Calculated properties

* orthorhombic MnCoB₂ (Pmn2₁, #31): PET-OMat-S (machine-learned potential) volume of the conventional unit cell 64.48 Å³, number of formula units Z 2
* tetragonal CeSi₂ (I4₁/amd, #141): GGA-PBEsol volume of the conventional unit cell (Z = 4) 230.3 Å³